Calculations on SrMn₃P₄O₁₄ (P2₁/c) (at 600 K) with r2SCAN+U yield a frequency below which phonons contribute 50% of κL in 100 nm grains of 60 cm^-1 and a frequency below which phonons contribute 90% of κL in 100 nm grains of 210 cm^-1.
Calculations on C5H9NO6S (P-1) with r2SCAN+rVV10 yield an abs(CQ) for S of 41.8 MHz and a highest NQR transition frequency for S of 22.4 MHz.
With r²SCAN, we obtain for the Al₂Ru₃Zr(11-20) surface (P-3m1) a r2SCAN-calculated energy of nondissociative adsorption of N₂ of -1.23 eV.
With HSE, we obtain for Nd on Ba's site in Ba2NdSbO6 (R-3) (remark: 4f levels left out) a transition level ε(1+/1-) measured from the VBM of 4.34 eV and a transition level ε(1+/1-) measured down from the CBM of 1.39 eV.
Calculations on RaLiCl₃ (Pnma) with r2SCAN0 (remark: the crystal is unstable) yield a width of the stable potential window against lithium of 4.16 V.
Calculations on the (021) surface of C49 HfSi2 (Cmcm) (ending in Si over Si and Hf) with r²SCAN yield a direction-averaged surface stress (tensile positive) of 1.9 N/m.
Calculations on RhIrCuSi (F-43m) with r²SCAN yield an imaginary part of the interband dielectric function at 0.5 eV of 13, an imaginary part of the interband dielectric function at 0.75 eV of 17, an imaginary part of the interband dielectric function at 1 eV of 20, an imaginary part of the interband dielectric function at 1.25 eV of 23, an imaginary part of the interband dielectric function at 1.5 eV of 23 and an imaginary part of the interband dielectric function at 2 eV of 21.
Calculations on the IrAs₃(110) (Im-3)/BaSnO₃(110) (Pm-3m) interface, fit 2 with r2SCAN+rVV10 with HSE06 band edges yield a valence band discontinuity ΔEv (positive if higher in IrAs₃) of 3.41 eV and a conduction band discontinuity ΔEc (positive if higher in IrAs₃) of 1.55 eV.
Calculations on AsP₇ (R3) with HSE yield a theoretical direct band gap of 1.49 eV and a mass per unit volume of 2.91 g/cm^3.
Calculations on HfBa₂O₄ (I4/mmm) (at 600 K) with r²SCAN yield an a-axis lattice thermal conductivity of 2.5 W/(m K), a κ_lat (b axis) of 2.5 W/(m K) and a κ_lat (c axis) of 1.9 W/(m K).
With r2SCAN+U, we obtain for CeZnB5O10 (P21/c) a second-order elastic constant C46 of -3.3 GPa.
With r²SCAN, we obtain for CaLiN (Pnma) a shear modulus of elasticity of 43 GPa and an elastic modulus (E) of 109 GPa.